omega-tantalum by EAM (force field) → unit cell volume (3 atoms) 52.28 Å³, volume per atom 17.43 Å³
LiPtAl2 intermetallic in Fm-3m by DFT (r2SCAN) → cell volume (16 atoms) 221.1 Å³
HfTi2NbN4 in P-6m2 by DFT (r2SCAN) → conventional cell volume 82.74 Å³, number of formula units Z 1
Sr2CuN2 in I4/mmm by optB86b-vdW → unit cell volume (10 atoms) 180.7 Å³